r²SCAN+rVV10 predicts that Eu$_{8}$Cl$_{15}$F (Pm, no. 6) has a net magnetic moment μ of 2.33 μ_B/atom.

r²SCAN+U gives Ba3Sr2Fe3O10(O2) (P4/mmm) (remark: the magnetic order is undecided) a largest atomic magnetic moment of 3.69 μB, a magnetisation μ$_{0M}$ of 0.52 T, a magnitude of the spin polarisation of the Fermi-level density of states of 96 % and an energy change from FM to the most stable non-FM ordering of 1 meV per magnetic atom.

PBEsol gives MoS2: monolayer MoS2 with 1 Mo and 2 S removed, structure bf73ea a ΔE vs. initial structure of -0.85 eV.

G0W0 from r²SCAN gives Rb$_{3}$PO$_{2}$S$_{2}$ (Pnma, no. 62) (gap: G0W0) a calculated minimum direct G0W0 band gap without excitonic effects of 5.95 eV.

PBEsol gives HfSn$_{2}$GeO$_{8}$ (Pmmm, no. 47) a m$_{h}$* (harmonic average over directions) of 1.747 m_0, a Hill shear modulus of 95.72 GPa, a Hill-averaged Young's modulus of 248.5 GPa, a polycrystalline Poisson's ratio ν (Hill average) of 0.298 and a longitudinal sound velocity v$_{l}$ (polycrystalline) of 6.734 km s⁻¹.

r2SCAN gives NaHf$_{2}$BS$_{2}$ (P$\bar{3}$m1, no. 164) a ρ$_{calc}$ of 7.23 g/cm^3, an energy of cohesion of 5.74 eV/atom and a DOS(E$_{F}$) of 0.16 per eV per atom.

MACE-MPA-0 (machine-learned potential) predicts that B2 TiRu (-0.5% biaxial strain in the (001) plane) (remark: without LO-TO splitting) has a highest Γ-point phonon frequency of 213 cm-1.

r2SCAN gives K$_{2}$SnF$_{6}$ (P4$_{2}$/mnm, no. 136) a ρ$_{calc}$ of 3.02 g/cm^3, a formation energy ΔE$_{cp}$ relative to the most competing phases of 17 meV atom⁻¹ and an energy of cohesion of 4.11 eV/atom.

r²SCAN+rVV10 predicts that SrHgO$_{2}$ (R$\bar{3}$m, no. 166) has a ρ$_{calc}$ of 6.70 g/cm^3, a formation energy ΔE$_{cp}$ relative to the most competing phases of -131 meV atom⁻¹ and an energy of cohesion of 3.97 eV/atom.

r²SCAN, of the electrons alone, at long wavelengths gives SrAl$_{2}$O(BO$_{3}$)$_{2}$ (R$\bar{3}$c, no. 167) a double refraction of 0.071 and an optical index n of 1.539.

PBEsol predicts that LiAsF6 (R-3) (-3% uniaxial strain along [11-20], other dimensions held) has a static dielectric constant κ of 5.6.

AM05 predicts that SnHfO$_{2}$S (P4/mmm, no. 123) has a calculated direct gap E$_{g}$,dir of 0.664 eV.

PBE predicts that AlO$_{2}$H (R$\bar{3}$m, no. 166) has a formation energy from the elements of -2.26 eV/atom. In experiments on AlO2H (boehmite, Cmcm), the formation enthalpy is -990.4 kJ/mol (298.15 K).

PBE+D3(BJ) predicts that a sheet of Bi2Te2S (R-3m) (1 layer) has a cleavage energy of 0.43 J/m².

HSE06 with spin-orbit coupling predicts that BiB$_{2}$O$_{3}$F$_{3}$ (P1, no. 1) has an E$_{g}$,dir − E$_{g}$ (HSE06+SOC) of 0.08 eV and a SOC-induced band gap narrowing (HSE06) of 1.14 eV.

PBE gives La$_{4}$Sc$_{3}$O$_{10}$ (I4/mmm, no. 139) a ρ$_{calc}$ of 5.85 g/cm^3, a formation energy ΔE$_{cp}$ relative to the most competing phases of 151 meV atom⁻¹, an energy of cohesion of 6.84 eV/atom and a DOS(E$_{F}$) of 0.30 per eV per atom.

r2SCAN gives K$_{2}$SiF$_{6}$ (P$\bar{3}$m1, no. 164) a static dielectric constant κ of 6.0.

PBE predicts that Ruddlesden-Popper Sr$_{2}$TiO$_{4}$ (remark: doubtful) has an electron effective mass of 0.61 m_0.

r2SCAN gives Cu2GaBS4 (Pmn21) a cell volume per atom of 16.2 Å³/atom.

G0W0 with the Bethe-Salpeter equation (from r²SCAN) predicts that cubic double perovskite Sr$_{2}$AlSbO$_{6}$ has a calculated G0W0+BSE optical gap of 4.76 eV, a lowest zero-momentum exciton energy E$_{X}$ (G0W0/BSE) of 4.76 eV and a calculated E$_{b}$ of the optical-gap exciton of 0.31 eV.

PET-MAD-S 1.6 (machine-learned potential) predicts that AlWCN (P3m1, no. 156) has a min. optical phonon freq. at Γ (imag. as negative) of 160.3 cm-1.

r2SCAN gives V$_{5}$CoB$_{12}$ (P6/mmm, no. 191) a formation energy from the elements of -0.61 eV/atom.

r2SCAN gives V2IrB2 (P4/mbm) a cell volume per atom of 10.3 Å³/atom.

r²SCAN+rVV10, from the optical spectrum gives Li$_{2}$CdZn (F$\bar{4}$3m, no. 216) a ħω_p (Drude) of 7.81 eV.